DFT results

At the DFT-HSE06 level, HfSb (#198) shows a unit-cell volume of 175.8 Å³, a number of atoms in the cell of 8 and a volume per atom of 21.97 Å³.

According to GFN1-xTB (tight binding), GeSi5N8 (#82) has a unit-cell volume (28 atoms) of 298.2 Å³.

According to DFT-HSE06, Al2Ni3PdHf2 (#115) has a unit-cell volume of 116.3 Å³, a number of atoms in the cell of 8 and a volume per atom of 14.54 Å³.

At the rigid-ion Morse (force field) level, SnTiCa2O6 (#123) shows a unit-cell volume (Z = 1) of 121.5 Å³.

According to MACE-MPA-0 (machine-learned potential), Sn11Ga (#8) has a unit-cell volume of 663.9 Å³ and a number of atoms in the cell of 24.

At the DFT-PBE level, Au5Sn (R32) shows a unit-cell volume (hexagonal axes) of 340.2 Å³ and a number of atoms in the cell of 18.

According to DFT-PBEsol, NaLiSe (F-43m) has a unit-cell volume of 263.6 Å³ and a number of atoms in the cell of 12.

According to DFT-PBEsol, Al3B2NAs4 (#160) has a unit-cell volume (hexagonal axes) of 487.6 Å³ and a number of atoms in the cell of 30.

According to DFT-r2SCAN, Nb6Mg3O11 (#164) has a unit-cell volume (20 atoms) of 236.6 Å³.

According to DFT-HSE06, MnCa2F6 (#164) has a unit-cell volume of 116.5 Å³ and a number of formula units Z of 1.

At the MS-PBEl level, In4N2PAs (#156) shows a unit-cell volume of 170.6 Å³ and a number of formula units Z of 1.

At the DFT-r2SCAN level, DyB2C2 (#127) shows a unit-cell volume (Z = 2) of 101.3 Å³.

At the PET-OMAD-S (machine-learned potential) level, L12 PtPd3 shows a unit-cell volume (4 atoms) of 58.44 Å³ and a volume per atom of 14.61 Å³.

According to DFT-PBEsol, VLiN2 (#122) has a unit-cell volume (Z = 4) of 178.1 Å³.

At the DFT-r2SCAN level, Mn2Fe3Si (P4mm) shows a unit-cell volume (Z = 2) of 144.0 Å³.

According to DFT-r2SCAN, GaV2C (#160) has a unit-cell volume (hexagonal axes, 12 atoms) of 141.0 Å³.

According to DFT-r2SCAN, ZrS2 (#225) has a unit-cell volume (Z = 4) of 244.7 Å³.

At the DFT-r2SCAN level, La3CoSi3 (P-1) shows a unit-cell volume (14 atoms) of 325.5 Å³.

At the r²SCAN+U level, MoMgCsF6 (#74) shows a unit-cell volume of 593.6 Å³ and a number of atoms in the cell of 36.

According to MACE-MPA-0 (machine-learned potential), Cu2GeO3 (#9) has a unit-cell volume of 312.1 Å³ and a number of atoms in the cell of 24.

At the DFT-r2SCAN level, PbSnTe2 (R-3m) shows a unit-cell volume (hexagonal axes, 12 atoms) of 403.5 Å³.

According to SevenNet-l3i5 (machine-learned potential), TiNbCo2NiAl (C2/m) has a unit-cell volume (Z = 4) of 315.2 Å³ and a volume per atom of 13.13 Å³.

According to DFT-PBEsol, NbW (#67) has a unit-cell volume of 131.8 Å³ and a number of atoms in the cell of 8.

According to DFT-r2SCAN, GaNaH4 (#20) has a unit-cell volume of 312.2 Å³ and a number of atoms in the cell of 24.